r2SCAN+rVV10 gives FrHgCmSe3 in Cmcm a net magnetisation of 0.00 μB per formula unit.